First-principles data

cubic RhSb3 [Im-3] by r2SCAN+D3 => elastic stiffness coefficient c33 202 GPa, elastic stiffness coefficient c44 53.7 GPa, elastic stiffness coefficient c66 53.7 GPa
rock-salt SrO by PBE0 => elastic stiffness coefficient c33 177 GPa, elastic stiffness coefficient c44 57.4 GPa, elastic stiffness coefficient c66 57.4 GPa [lab value: C44 59.3 GPa (single crystal, 240 K)]
AlTa2C MAX phase [P6_3/mmc] by HSE06 => elastic stiffness coefficient c33 353 GPa, elastic stiffness coefficient c44 166 GPa, elastic stiffness coefficient c66 108 GPa
cubic K2HgC4N4 [Fd-3m] by revPBE+D3 => elastic stiffness coefficient c33 18.6 GPa, elastic stiffness coefficient c44 1.5 GPa, elastic stiffness coefficient c66 1.5 GPa
tetragonal AlCr4 [I4/m] by HSE06 => elastic stiffness coefficient c33 458.2 GPa, elastic stiffness coefficient c44 146.0 GPa, polycrystalline Poisson's ratio ν (Hill average) 0.251, longitudinal wave speed cL in a polycrystal 8.050 km s⁻¹, transverse acoustic velocity vT in polycrystalline form 4.638 km s⁻¹, θD from the mean sound velocity 676.8 K
tetragonal TiScSi [P4/nmm] by PBEsol => elastic stiffness coefficient c33 229.7 GPa, elastic stiffness coefficient c44 63.36 GPa, polycrystalline Poisson's ratio ν (Hill average) 0.288
hexagonal In2PtIrMg4 [P-6m2] by PBEsol => elastic stiffness coefficient c33 141.8 GPa, elastic stiffness coefficient c44 23.50 GPa, polycrystalline Poisson's ratio ν (Hill average) 0.348, longitudinal wave speed cL in a polycrystal 4.149 km s⁻¹, transverse acoustic velocity vT in polycrystalline form 2.001 km s⁻¹, θD from the mean sound velocity 250.0 K
RbNa2LaI6 [R3] by PBEsol => elastic stiffness coefficient c33 15.92 GPa, elastic stiffness coefficient c44 4.47 GPa, polycrystalline Poisson's ratio ν (Hill average) 0.359, longitudinal wave speed cL in a polycrystal 2.031 km s⁻¹, transverse acoustic velocity vT in polycrystalline form 0.953 km s⁻¹, θD from the mean sound velocity 91.19 K
hexagonal CuRbSe [P6_3/mmc] by PBEsol => elastic stiffness coefficient c33 52.07 GPa, elastic stiffness coefficient c44 16.80 GPa, polycrystalline Poisson's ratio ν (Hill average) 0.250, longitudinal wave speed cL in a polycrystal 3.764 km s⁻¹, transverse acoustic velocity vT in polycrystalline form 2.172 km s⁻¹, θD from the mean sound velocity 244.2 K
hexagonal LaF3 [P6_3/m] by r2SCAN => elastic stiffness coefficient c33 149.6 GPa, elastic stiffness coefficient c44 36.34 GPa, polycrystalline Poisson's ratio ν (Hill average) 0.317, longitudinal wave speed cL in a polycrystal 4.122 km s⁻¹, transverse acoustic velocity vT in polycrystalline form 2.134 km s⁻¹, θD from the mean sound velocity 279.4 K [lab value: LaF3 (P-3c1): Poisson's ratio 0.32; LaF3 (hexagonal, P-3c1): Debye temperature 392 K]
neighborite (MgNaF3) by HSE06+D3 => elastic stiffness coefficient c33 131 GPa, elastic stiffness coefficient c44 42.7 GPa, elastic stiffness coefficient c66 49.1 GPa
rock-salt NaCl [Fm-3m] by r2SCAN => elastic stiffness coefficient c33 62.7 GPa, elastic stiffness coefficient c44 14.5 GPa, elastic stiffness coefficient c66 14.5 GPa [lab value: C44 12.7 GPa (rock-salt, single crystal, bending and twisting rods), C66 12.8 GPa (single crystal)]
kagome Bi5Ti3Cs by RPBE => elastic stiffness coefficient c33 14.7 GPa, elastic stiffness coefficient c44 4.3 GPa, elastic stiffness coefficient c66 19.0 GPa
TiZr2Ru [I4/mmm] by PBEsol => elastic stiffness coefficient c33 184.6 GPa, elastic stiffness coefficient c44 65.63 GPa, polycrystalline Poisson's ratio ν (Hill average) 0.298, longitudinal wave speed cL in a polycrystal 5.372 km s⁻¹, transverse acoustic velocity vT in polycrystalline form 2.882 km s⁻¹, θD from the mean sound velocity 365.5 K
413 MAX phase Ti4AlN3 by LDA => elastic stiffness coefficient c33 401 GPa, elastic stiffness coefficient c44 178 GPa, elastic stiffness coefficient c66 169 GPa
rhombohedral RbTi2P3O12 [R-3c] by LDA => elastic stiffness coefficient c33 239 GPa, elastic stiffness coefficient c44 85.2 GPa, elastic stiffness coefficient c66 50.3 GPa
tetragonal ScY2CuN [P4/mmm] by PBEsol => elastic stiffness coefficient c33 227.1 GPa, elastic stiffness coefficient c44 50.85 GPa, isotropically averaged Drude plasma energy 3.066 eV, unscreened plasma energy in the basal plane 2.947 eV, intraband plasma energy for polarisation parallel to the c axis 3.291 eV, ρ × λ (directional average) 17.47 10⁻¹⁶ Ω m²
LaZrCo2Ga2 [P-3m1] by PBEsol => elastic stiffness coefficient c33 148.6 GPa, elastic stiffness coefficient c44 49.05 GPa, polycrystalline Poisson's ratio ν (Hill average) 0.296, longitudinal wave speed cL in a polycrystal 4.736 km s⁻¹, transverse acoustic velocity vT in polycrystalline form 2.551 km s⁻¹, θD from the mean sound velocity 323.1 K
Mo [Im-3m] by r2SCAN+D4 => elastic stiffness coefficient c33 503 GPa, elastic stiffness coefficient c44 108 GPa, elastic stiffness coefficient c66 108 GPa [lab value: C44 109.2 GPa (single crystal, 273 K)]
Ca2YTe3 [P-3m1] by LDA => elastic stiffness coefficient c33 82.01 GPa, elastic stiffness coefficient c44 45.86 GPa, polycrystalline Poisson's ratio ν (Hill average) 0.249, longitudinal wave speed cL in a polycrystal 4.261 km s⁻¹, transverse acoustic velocity vT in polycrystalline form 2.463 km s⁻¹, θD from the mean sound velocity 265.1 K
L12 AuCu3 by MS2 => elastic stiffness coefficient c33 215 GPa, elastic stiffness coefficient c44 84.3 GPa, elastic stiffness coefficient c66 84.3 GPa [lab value: C44 66.3 GPa (single crystal)]
tetragonal zircon VBiO4 [I4_1/amd] by HSEsol => elastic stiffness coefficient c33 314 GPa, elastic stiffness coefficient c44 40.0 GPa, elastic stiffness coefficient c66 10.5 GPa
rock-salt YbS by r2SCAN => elastic stiffness coefficient c33 182 GPa, elastic stiffness coefficient c44 42.3 GPa, elastic stiffness coefficient c66 42.3 GPa
Sc4FeZn3 [P4/mmm] by r2SCAN => elastic stiffness coefficient c33 117.4 GPa, elastic stiffness coefficient c44 69.88 GPa, polycrystalline Poisson's ratio ν (Hill average) 0.269, longitudinal wave speed cL in a polycrystal 5.536 km s⁻¹, transverse acoustic velocity vT in polycrystalline form 3.112 km s⁻¹, θD from the mean sound velocity 396.5 K
rhombohedral Cd2BO3F [R-3c] by PBEsol => elastic stiffness coefficient c33 62.39 GPa, elastic stiffness coefficient c44 2.11 GPa, polycrystalline Poisson's ratio ν (Hill average) 0.437
hexagonal AuNb2C [P6_3/mmc] by PBEsol => elastic stiffness coefficient c33 342.6 GPa, elastic stiffness coefficient c44 73.82 GPa, polycrystalline Poisson's ratio ν (Hill average) 0.322, longitudinal wave speed cL in a polycrystal 5.418 km s⁻¹, transverse acoustic velocity vT in polycrystalline form 2.778 km s⁻¹, θD from the mean sound velocity 378.8 K
NaAsS2 [R-3m] by PBEsol => elastic stiffness coefficient c33 82.28 GPa, elastic stiffness coefficient c44 30.97 GPa, polycrystalline Poisson's ratio ν (Hill average) 0.238, longitudinal wave speed cL in a polycrystal 5.412 km s⁻¹, transverse acoustic velocity vT in polycrystalline form 3.175 km s⁻¹, θD from the mean sound velocity 387.8 K
LaPO4 [P21/c] by r2SCAN+D3 => elastic stiffness coefficient c33 195 GPa, elastic stiffness coefficient c44 48.1 GPa, elastic stiffness coefficient c66 48.1 GPa
cubic CoSb3 [Im-3] by LAK => elastic stiffness coefficient c33 167 GPa, elastic stiffness coefficient c44 51.9 GPa, elastic stiffness coefficient c66 51.9 GPa
Ce2ZnNiN [P4/mmm] by r2SCAN => elastic stiffness coefficient c33 158.9 GPa, elastic stiffness coefficient c44 42.28 GPa, polycrystalline Poisson's ratio ν (Hill average) 0.303, longitudinal wave speed cL in a polycrystal 4.604 km s⁻¹, transverse acoustic velocity vT in polycrystalline form 2.449 km s⁻¹, θD from the mean sound velocity 309.1 K
rhombohedral TlRbO [R3m] by HSE06 => elastic stiffness coefficient c33 50.07 GPa, elastic stiffness coefficient c44 9.83 GPa, polycrystalline Poisson's ratio ν (Hill average) 0.311, longitudinal wave speed cL in a polycrystal 2.415 km s⁻¹, transverse acoustic velocity vT in polycrystalline form 1.265 km s⁻¹, θD from the mean sound velocity 144.9 K
tetragonal RbCl2F [P4/mmm] by B3LYP => elastic stiffness coefficient c33 50.58 GPa, elastic stiffness coefficient c44 0.65 GPa, polycrystalline Poisson's ratio ν (Hill average) 0.372